cubic IrLaSi (P2₁3, #198) / r2SCAN / imaginary part of the interband dielectric function at 0.5 eV 28 / imaginary part of the interband dielectric function at 0.75 eV 27 / imaginary part of the interband dielectric function at 1 eV 26 / imaginary part of the interband dielectric function at 1.25 eV 28 / imaginary part of the interband dielectric function at 1.5 eV 29 / imaginary part of the interband dielectric function at 2 eV 19